Computed values

PbS(100) [Fm-3m]/ErAuSn(100) [F-43m] junction by r2SCAN+rVV10 -> ideal work of separation 0.78 J m-2, shortest interatomic distance across the interface 2.60 Å
Ti4C2SnPb (P2/m) by DFT (r2SCAN) -> E_f -0.74 eV/atom